Calculated properties

When ClF (chlorine monofluoride) (P2<sub>1</sub>/c, No. 14) is calculated with r2SCAN+rVV10 shifted to the HSE06 gap, the E<sub>onset</sub> (direct absorption, α = 1/μm) is 4.43 eV, the calculated absorption edge offset above E<sub>g</sub> is 0.62 eV, the E<sub>onset</sub> (direct absorption, α = 10/μm) is 4.99 eV, the direct absorption coefficient at 589 nm is 0.00 per μm and the η<sub>max</sub> of an ideal 0.5 μm thick solar cell (direct transitions only) is 0.0 %.

We ran r2SCAN with HSE06 band edges on RhTa deposited on Al<sub>2</sub>O<sub>3</sub> (remark: a learned potential made the glass; doubtful) and found that its hole Schottky barrier is 4.36 eV.

We ran r2SCAN+rVV10 on a ScB<sub>12</sub>(100) (Fm-3m)/AuSn(0001) (P6<sub>3</sub>/mmc) stack and found that its shortest distance across the interface is 2.07 angstrom and its CPD is 0.50 eV.

We ran r2SCAN with HSE06 band edges on the Sm<sub>Sr</sub> defect in Sr<sub>5</sub>Ge<sub>2</sub>N<sub>6</sub> (C2/c, No. 15) (8f (0.16, 0.41, 0.72)) (remark: 4f levels left out) and found that its (+1/0) CTL above the VBM is 2.50 eV and its (+1/0) CTL below the CBM is 0.01 eV.

When a HfTe<sub>3</sub>(001) (P2<sub>1</sub>/m)/XeF<sub>4</sub>(10-2) (P2<sub>1</sub>/c) stack is calculated with r2SCAN+rVV10 (remark: this method failed a lab check: work of separation), the separation work is 0.21 J/m2.

We ran r2SCAN meta-GGA on the V<sub>Sn</sub><sup>0</sup> defect in Ni<sub>3</sub>Sn<sub>4</sub> (C2/m, No. 12) (Sn-rich chemical potentials, position 4i, (x, y, z) = (0.17, 0, 0.81)) and found that its formation energy before geometry optimization is 2.16 eV and its change in net magnetisation is 0.0 μ_B.

When CaRhPt (Imma, No. 74) is calculated with r2SCAN meta-GGA, the R at λ = 450 nm is 61 %, the R at λ = 550 nm is 65 %, the R at λ = 633 nm is 68 % and the R at λ = 650 nm is 69 %.

We ran r2SCAN meta-GGA on La2FeN3 (Immm) and found that its formation energy relative to the convex hull is 0.0 meV per atom, its cohesion energy is 5.68 eV atom⁻¹ and its crystallographic density D<sub>x</sub> is 6.96 g/cm3.

When electrons in Ag2ZnSiS4 (Pc) is calculated with r2SCAN with spin–orbit coupling, the S (300 K, doping 1e+18 cm⁻³) is -305 μV K⁻¹, the S (300 K, doping 1e+19 cm⁻³) is -129 μV K⁻¹ and the S (300 K, doping 1e+20 cm⁻³) is -35 μV K⁻¹.

We ran DD-RSH-CAM on the Zr<sub>Y</sub> defect in Y<sub>3</sub>ScO<sub>6</sub> (Ia-3, No. 206) and found that its (+1/0) CTL above the VBM is 6.04 eV, its (+1/0) CTL below the CBM is 0.68 eV, its (0/-1) CTL above the VBM is 6.15 eV and its (0/-1) CTL below the CBM is 0.58 eV.

When γ′-trinickel aluminide is calculated with HSEsol, the formation enthalpy is -0.49 eV atom⁻¹. Experimentally, it has a formation enthalpy of -37.5 kcal/mol (L1_2).

When La<sub>3</sub>CuN<sub>3</sub> (P4/mmm, No. 123) is calculated with DFT (PBEsol), the C33 is 289.6 GPa, the C44 is 46.98 GPa, the Poisson's ratio from the Hill-averaged bulk and shear moduli is 0.280, the polycrystalline longitudinal elastic wave velocity v<sub>l</sub> is 5.406 km s⁻¹, the isotropic aggregate V<sub>S</sub> is 2.988 km s⁻¹ and the elastic-constant Debye temperature T<sub>D</sub> is 383.7 K.